[r²SCAN] SrAg2GaGe [I4mm]: volume per atom = 21.6 Å³ per atom